With r²SCAN, we obtain for Cu2F7Rb in Cmmm a net magnetic moment of 0.00 μB per formula unit.
Calculations on CrK2O2 in P-3m1 with BLYP (remark: another spin order may be lower) yield a net moment of 2.98 μB/formula unit.
Calculations on AlSnV6 in Pm-3 with r²SCAN (remark: other calculations of this phase find no net moment) yield a total magnetic moment of 2.48 μB per formula unit.
With r²SCAN, we obtain for AlFe3Ge2 in P6/mmm a total spin moment of 0.00 μB/formula unit.
Calculations on pyrite-type MnTe2 with BLYP (remark: in its own antiferromagnetic order) yield a magnetic moment of 0.00 μB per formula unit.
With r²SCAN+U, we obtain for scheelite-type CaMoO4 in I41/a a magnetic moment of 0.00 μB/formula unit.
Calculations on DyNi2Si2 in I4/mmm with r²SCAN (remark: 4f moments left out) yield a total spin moment per formula unit of 0.00 μB.
Calculations on Cs3Na2LaF9 in P-3m1 with r²SCAN yield a total spin moment of 1.00 μB per formula unit.